HSE06 run on Cl8FNp2 (P-1, #2) finished: calculated direct band gap = 0.31 eV
LDA run on AgC2Li (P-6m2, #187), (11-20) facet, 3.8 Å thick (remark: doubtful: it includes the strain energy of another functional's geometry) finished: surface energy γ = 0.3 J m-2
r2SCAN run on Pt3GaSi2 (P21/m) finished: elastic constant C44 = 63.7 GPa, elastic constant C55 = 45.1 GPa, elastic constant C66 = 86.5 GPa, elastic constant C15 = 40.8 GPa, elastic constant C25 = -3.6 GPa, elastic constant C35 = -4.0 GPa
HSE06 run on Sm(NH2SO3)3·H2O (P-1, #2), (010) facet, top layer H, then N, from the bulk band edges (remark: 4f levels left out) finished: surface ionization potential (IP) = 8.1 eV
r2SCAN with HSE06 band edges run on STO (SrTiO3) (Imma, #74), substitutional La impurity at the Sr site (La_{Sr}), growth conditions most conducive to defect formation (remark: By its imaginary polar vibration the perfect crystal would distort at 0 K, and these numbers are for the undistorted form) finished: formation energy with the Fermi level at midgap = -1.56 eV
r2SCAN run on Cr6RuSi (Pm-3, #200) (remark: With all its spins parallel, the crystal lies 59 meV per spin above this order in r2SCAN, which is far less than in the model. So its spins don't follow the model, and none of these values can be relied on) finished: Weiss temperature = -3170 K
r2SCAN run on B4Co6YZr (Pmmm, #47) finished: average QTAIM charge of Y = 1.62 e, average QTAIM charge of Zr = 1.65 e, average QTAIM charge of Co = -0.22 e, average QTAIM charge of B = -0.48 e
r2SCAN run on platinum manganese (MnPt) (P4/mmm, #123) finished: mean on-site interatomic force constant (IFC) for Mn = 134 N/m, mean on-site interatomic force constant (IFC) for Pt = 165 N/m
the study of a defect (r2SCAN, along one configuration coordinate) run on MgP2 (Pna2_1, #33), substitutional Ga impurity at the P site (Ga_{P}) finished: full width at half maximum of the defect emission at 300 K = 0.28 eV, Huang-Rhys factor of the defect = 9.5
r2SCAN+rVV10 with HSE06 band edges run on SrF2 (111)/RbNdS2 (0001) heterojunction (remark: 4f levels left out) finished: valence band discontinuity ΔEv (positive if higher in the film) = -5.94 eV, conduction band discontinuity ΔEc (positive if higher in the film) = 0.0515 eV
r2SCAN+rVV10 run on amorphous Si0.73Y0.22B0.05O1.865 (remark: a learned potential made the glass) finished: mass per unit volume = 2.846 g/cm^3, elastic modulus = 68.053 GPa, cation coordination number (mean) = 4.423, mean bond length ⟨d⟩ = 1.823 Å, formation energy = -3.125 eV per atom
r2SCAN+rVV10 run on BeBr2 (Ibam) finished: vibrational free energy at 50 K = 41 meV per atom, vibrational free energy at 100 K = 36 meV per atom, vibrational free energy at 200 K = 14 meV per atom, vibrational free energy at 298 K = -17 meV per atom, vibrational free energy at 600 K = -153 meV per atom, vibrational free energy at 1000 K = -390 meV per atom
r2SCAN+rVV10 run on film of Mg2Si (111) on CuAlS2 (110) finished: work of separation per unit area = 0.850 J m-2, shortest nearest-neighbor distance across the interface = 2.31 Å, interface dipole = -2.06 eV
r2SCAN run on BiZnInS4 (Imma) finished: shear modulus μ = 26.6 GPa, Young's modulus E = 70.8 GPa, negative ratio of transverse to axial strain = 0.33, crystal density = 5.27 g/cm^3, B = 70.3 GPa, universal anisotropy factor AU = 0.38
r2SCAN run on Bi2VO5 (Ama2) finished: Weiss temperature = 60 K
r2SCAN run on Fe4HfP12 (Im-3, #204) finished: calculated bandgap energy = 0.0 eV
r2SCAN run on Ir3Mg3Si8 (F-43m, #216) finished: number of interstitial electrons per formula unit = 0.27
rVV10 run on CFN (Pmmn, #59), at a pressure of 1.5 GPa finished: lowest optical-branch frequency at the BZ center (negative for an imaginary mode) = 39.87 cm-1
r2SCAN run on Ir6Pb5Ge (R32) finished: DOS near EF (about ±0.4 eV) = 0.441 states/eV per atom, highest Γ-point phonon frequency of the simulation cell = 208.3 cm-1, IrPb–IrGe mixing energy (P63/mmc endmembers as reference) = 6.087 meV per atom
r2SCAN+rVV10 with the gap of HSE06, with independent particles run on Mo5Te12Zn2 (Fmm2, #42), gap: HSE06, wavelength: 365, period: 100, width: 30, height: 150 finished: film n at 365 nm = 3.73, film extinction coefficient at 365 nm = 1.62
r2SCAN run on CV3 (Cmcm, #63) finished: enthalpy of formation = -0.4 eV per atom
r2SCAN+rVV10 run on film of Sc2O3 (100) on K2SnCl6 (100) finished: work of separation per unit area = 0.845 J m-2, shortest nearest-neighbor distance across the interface = 2.50 Å, interface dipole = 0.724 eV
r2SCAN run on MnCo4Ge6 (I-42m), (112) surface finished: Ead of H using r²SCAN = -0.86 eV
r2SCAN+rVV10 run on CaK2Te4U (P2/m, #10) finished: cell volume per atom = 36 Å³/atom